At the r2SCAN+rVV10 with independent particles and r2SCAN+rVV10's gap, at 589 nm level, Na3AuTe2 (R-3c) (gap: own, wavelength: 589, thickness: 500) shows a refractive index n at 589 nm (below the direct band gap) of 2.71 and an optical birefringence at λ = 589 nm (provided ħω is below the direct bandgap) of 0.924. According to r2SCAN+rVV10 with independent particles and HSE06's gap, at 589 nm, Na6MgSe3S (P63mc) (gap: HSE06, wavelength: 589, thickness: 500) has a refractive index n at 589 nm (below the direct band gap) of 2.05 and an optical birefringence at λ = 589 nm (provided ħω is below the direct bandgap) of 0.015. According to r2SCAN+rVV10 with independent particles and HSE06's gap, at 589 nm, Sn2(BO3)Br (P321) (gap: HSE06, wavelength: 589, thickness: 500) has a refractive index n at 589 nm (below the direct band gap) of 2.28 and an optical birefringence at λ = 589 nm (provided ħω is below the direct bandgap) of 0.116.